Task: estimate the HSE06 + SOC result for electrons in HgGa2Se2 in R-3m.
Answer: highest power factor over relaxation time (with a coefficient of at least 100 microvolt per K, 600 K) 31 ×10¹⁰ W/(m K² s) and highest power factor over relaxation time (with a coefficient of at least 100 microvolt per K, 900 K) 72 ×10¹⁰ W/(m K² s)